Computed values

formula & space group & method & result \\
\hline
CuTa4S8 & F-43m & r²SCAN & energy above hull (E_hull) 56 meV atom⁻¹; E_coh 5.66 eV atom⁻¹; total density of states (TDOS) at EF 0.51 per eV per atom; Sommerfeld parameter γ from the bare DOS at EF 15.6 mJ/(mol K²); calculated density 7.11 g/cm3; DFT+SOC formation energy -1.087 eV atom⁻¹ \\
Nd3AgSiSe7 & P6_3 & r2SCAN+rVV10 & isochoric heat capacity CV at T = 50 K 115 J/(mol K); isochoric heat capacity CV at T = 100 K 210 J/(mol K); isochoric heat capacity CV at T = 200 K 266 J/(mol K); isochoric heat capacity CV at T = 298 K 283 J/(mol K); isochoric heat capacity CV at T = 600 K 295 J/(mol K); isochoric heat capacity CV at T = 1000 K 298 J/(mol K) \\
Hf2TaVC4 & I4/mmm & PBEsol+DMFT & Sommerfeld coefficient γ 9.968 mJ/(mol K²) \\
FeGeMoO6 & P4_2nm & r2SCAN+U & isochoric heat capacity CV at T = 50 K 12.6 J/(mol K); isochoric heat capacity CV at T = 100 K 52.2 J/(mol K); isochoric heat capacity CV at T = 200 K 122.4 J/(mol K); isochoric heat capacity CV at T = 298 K 162.9 J/(mol K); isochoric heat capacity CV at T = 600 K 205.2 J/(mol K); isochoric heat capacity CV at T = 1000 K 216.9 J/(mol K) \\
Ca2LaY & P4mm & r²SCAN & energy above hull (E_hull) 47 meV atom⁻¹; E_coh 3.01 eV atom⁻¹; total density of states (TDOS) at EF 0.64 per eV per atom; Sommerfeld parameter γ from the bare DOS at EF 6.08 mJ/(mol K²); calculated density 3.25 g/cm3 \\
Cd4ZnO5 & I4 & r²SCAN & isochoric heat capacity CV at T = 50 K 54 J/(mol K); isochoric heat capacity CV at T = 100 K 123 J/(mol K); isochoric heat capacity CV at T = 200 K 194 J/(mol K); isochoric heat capacity CV at T = 298 K 220 J/(mol K); isochoric heat capacity CV at T = 600 K 241 J/(mol K); isochoric heat capacity CV at T = 1000 K 246 J/(mol K) \\
La3Mg7Zn4 & C2/m & r²SCAN & energy above hull (E_hull) 35 meV atom⁻¹; E_coh 2.33 eV atom⁻¹; total density of states (TDOS) at EF 0.69 per eV per atom; Sommerfeld parameter γ from the bare DOS at EF 22.7 mJ/(mol K²); calculated density 4.24 g/cm3 \\
wurtz-stannite Ag2MnSnS4 & - & r²SCAN & isochoric heat capacity CV at T = 50 K 72.0 J/(mol K); isochoric heat capacity CV at T = 100 K 121.6 J/(mol K); isochoric heat capacity CV at T = 200 K 169.6 J/(mol K); isochoric heat capacity CV at T = 298 K 184.8 J/(mol K); isochoric heat capacity CV at T = 600 K 195.2 J/(mol K); isochoric heat capacity CV at T = 1000 K 198.4 J/(mol K) \\